Computed values

Within PBE, Ga12NiTb2 (P4/nbm, tetragonal) is found to have a unit-cell volume (Z = 2) of 557.4 Å³.
CH6ClN2NaO2 (Pmn2_1, orthorhombic) was studied in r2SCAN+rVV10, where its unit-cell volume equals 556.4 Å³ and its number of formula units Z equals 4.
Within PET-OMat-S+D3(BJ) (machine-learned potential), InGaS2 (R3m) is found to have a unit-cell volume (hexagonal axes) of 284.1 Å³ and a number of atoms in the cell of 12.
Al3GaN3As (Cm, monoclinic) was studied in r2SCAN, where its unit-cell volume (Z = 2) equals 213.0 Å³.
Sn2GaTa5 (I4/mcm, tetragonal) was studied in r2SCAN, where its unit-cell volume (Z = 4) equals 579.2 Å³.
Within rev-vdW-DF2, HfSSe (P3m1, trigonal) is found to have a unit-cell volume of 70.79 Å³, a number of formula units Z of 1 and a volume per atom of 23.60 Å³.
Ca3SnI8 (R-3m) was studied in r2SCAN+rVV10, where its unit-cell volume (hexagonal axes, Z = 3) equals 1463 Å³.
Within r2SCAN+rVV10, Cu4S5 (R3m) is found to have a unit-cell volume (hexagonal axes, Z = 3) of 452.2 Å³.
Within PBEsol, CoTi (P-6m2, hexagonal) is found to have a unit-cell volume of 25.89 Å³ and a number of formula units Z of 1.
Within GAM, Ga2IrSr2 (C2/m, monoclinic) is found to have a unit-cell volume of 544.9 Å³ and a number of atoms in the cell of 20.
PtLa2O2 (I4/mmm, tetragonal) was studied in HSE06, where its unit-cell volume (10 atoms) equals 202.0 Å³.
Within PBEsol, BiBaO3 (Pm-3m, cubic) is found to have a unit-cell volume of 82.59 Å³, a number of atoms in the cell of 5 and a volume per atom of 16.52 Å³.